- Al8Y3La [P3m1]: r2SCAN meta-GGA nearest neighbours (Al–Al) 2.73 Å, nearest neighbours (Y–Al) 3.23 Å, nearest neighbours (La–Al) 3.29 Å
- AcSeS [P21/c]: r2SCAN+rVV10 shifted to the HSE06 gap calculated onset above band gap 1.34 eV, onset of direct absorption at 10 per μm 2.13 eV, direct absorption at 589 nm 2.0 per μm, efficiency of an ideal solar cell 0.5 μm thick by direct absorption 5.0 %
- MoNi2Si2 [P4/mbm]: r2SCAN meta-GGA (remark: metallic, and in good metals electrons carry most of the heat) bulk over shear modulus 1.91, longitudinal sound speed 7.23 km/s, transverse sound speed 4.02 km/s, mean sound speed 4.47 km/s, Debye temperature 584 K, minimum lattice thermal conductivity 1.6 W/(m K)
- Co2O3 [Pbcn]: r2SCAN+U elastic constant (C11) 546 GPa, elastic constant (C12) 129 GPa, elastic constant (C13) 121 GPa, elastic constant (C22) 524 GPa, elastic constant (C23) 203 GPa, elastic constant (C33) 542 GPa
- gallium orthovanadate [C2221]: r2SCAN meta-GGA electronic permittivity by r2SCAN 3.08
- Sr5In2Al3Sn [P-6m2]: r2SCAN meta-GGA resistivity times mean free path along worst axis 44.6 ×10⁻¹⁶ Ω m²
- InAlSc4Si4 [P4/m], +4.5% shear strain between [110] and [001]: DFT-LDA calculated band gap 0.00 eV
- Co3Ni [P4/mmm]: MEAM (force field) (remark: without LO-TO splitting) top optical phonon 315 cm⁻¹
- Mg2SnS4 [I-42m], +3.6% biaxial strain in the (100) plane: SevenNet-0 (machine-learned potential) volume 26.4 Å³ per atom
- LiMg2RuH7 [P63/mmc], electrons: HSE06+SOC Seebeck coefficient at 300 K (doping 1e+18 per cm³) -581 μV/K, Seebeck coefficient at 300 K (doping 1e+19 per cm³) -384 μV/K, Seebeck coefficient at 300 K (doping 1e+20 per cm³) -193 μV/K, Seebeck coefficient at 300 K (doping 1e+21 per cm³) -62 μV/K
- Zn10Cu2Hf [Fmmm]: r2SCAN meta-GGA (remark: metallic, and in good metals electrons carry most of the heat) bulk over shear modulus 1.82, longitudinal sound speed 4.80 km/s, transverse sound speed 2.70 km/s, mean sound speed 3.01 km/s, Debye temperature 371 K, minimum lattice thermal conductivity 0.98 W/(m K)
- CoTi3 [I-42m]: r2SCAN meta-GGA mean Bader charge (Ti) 0.76 e, mean Bader charge (Co) -2.27 e
- Mo2B on N-terminated diamond (001): r2SCAN with HSE06 band edges (remark: this method failed its lab check) electron barrier 2.89 eV, hole barrier 2.41 eV
- Ni2BaP4 [Immm]: r2SCAN meta-GGA (remark: metallic, and in good metals electrons carry most of the heat) electronic thermal conductivity by Wiedemann Franz at 300 K 33 W/(m K), bulk over shear modulus 1.95, longitudinal sound speed 5.95 km/s, transverse sound speed 3.28 km/s, mean sound speed 3.66 km/s, Debye temperature 419 K, minimum lattice thermal conductivity 1.0 W/(m K)
- NiTiGe [Pnma]: r2SCAN+SOC (remark: The undoped crystal's own electrons and holes change the coefficient by 10 μV/K or more up to 10²¹ per cm³ at 300 K, up to 10²¹ at 600 K and up to 10²¹ at 900 K, and the second set's often at heavier doping and lower temperature too. Those values, of which some even have their sign reversed, hang on the overlap, and on giving electrons and holes the same relaxation time. HSE06 gives these bands no gap) undoped Seebeck coefficient (c, 300 K) -58 μV/K, undoped Seebeck coefficient (c, 600 K) -70 μV/K, undoped Seebeck coefficient (c, 900 K) -73 μV/K
- Al5Pd4Ni [P4/mmm]: r2SCAN meta-GGA (remark: metallic, and in good metals electrons carry most of the heat) electronic thermal conductivity by Wiedemann Franz at 300 K 92 W/(m K), bulk over shear modulus 2.71, longitudinal sound speed 5.86 km/s, transverse sound speed 2.91 km/s, mean sound speed 3.27 km/s, Debye temperature 407 K, minimum lattice thermal conductivity 1.1 W/(m K)
- PdNi8Sc3 [R3m]: r2SCAN meta-GGA magnetisation 0.13 T, spin polarisation at Fermi level -46 %
- Sn6Rh4Ba [I-42m]: r2SCAN meta-GGA (remark: metallic, and in good metals electrons carry most of the heat) bulk over shear modulus 1.97, longitudinal sound speed 4.55 km/s, transverse sound speed 2.50 km/s, mean sound speed 2.79 km/s, Debye temperature 296 K, minimum lattice thermal conductivity 0.68 W/(m K)
- half-Heusler SnPtMn [F-43m]: MACE-MPA-0 (machine-learned potential) longitudinal speed of sound in a polycrystal 3.729 km/s, transverse speed of sound in a polycrystal 1.639 km/s, elastic Debye temperature 201.4 K
- RbKH2S2O6 [P1], 1 + 1 superlattice: AM05 calculated band gap 4.91 eV
- Cr12P7 [P-6]: r2SCAN meta-GGA plasma frequency 1.40 eV, rms Fermi velocity 1.45 ×10⁵ m/s, resistivity times mean free path 40.3 ×10⁻¹⁶ Ω m², lowest plasma frequency 1.22 eV, highest plasma frequency 1.69 eV, resistivity times mean free path along best axis 30.1 ×10⁻¹⁶ Ω m²
- V2Li4OF7 [Cm]: r2SCAN+U electrons per atom (filled shells, V 3d) 3.3, band centre from the valence band top (filled shells, V 3d) -2.04 eV, electrons per atom (filled shells, O 2p) 5.1, band centre from the valence band top (filled shells, O 2p) -4.22 eV, electrons per atom (filled shells, F 2p) 5.7, band centre from the valence band top (filled shells, F 2p) -6.61 eV
- amorphous Al54Hf32Ta14 oxide: r2SCAN+rVV10 (remark: a learned potential made the glass) Cahill-Pohl minimum thermal conductivity at 300 K 1.1 W/(m K), Cahill-Pohl minimum thermal conductivity at high temperature 1.2 W/(m K), longitudinal speed of sound 5.50 km/s, transverse speed of sound 2.96 km/s
- CdBeZn2S4 [P3m1], +6.75% shear strain between [1-100] and [0001]: DFT (PBEsol) static permittivity 9.0
- Se2O3F2 [P-1]: r2SCAN+rVV10 mean electron mass 3.00 electron masses
- Fe4NbHf2Ge4 [Immm], spins ferromagnetic: r2SCAN meta-GGA net moment 0.67 μB per atom
- PtRh5Mg2B2 [P4/mbm]: r2SCAN meta-GGA volume 13.2 Å³ per atom
- LaTl2P2S7 [C2/m]: r2SCAN+rVV10 electrons per atom (filled shells, P 3p) 2.9, electrons per atom (filled shells, S 3p) 4.6, band centre from the valence band top (filled shells, S 3p) -2.23 eV
- W2Ca6N6O [R-3], at 6 GPa: DFT (PBEsol) volume 14.9 Å³ per atom
- Mn4S3Se [Cm]: DFT (PBEsol) (remark: not the ground state; without LO-TO splitting) top optical phonon 303 cm⁻¹
- UCr2K2Se6 [C2/m]: r2SCAN+rVV10 volume 26.7 Å³ per atom
- cubic MnO (100) covered by rock-salt TbTe (100): r2SCAN+rVV10 shortest distance across 2.38 Å, interface dipole 1.11 eV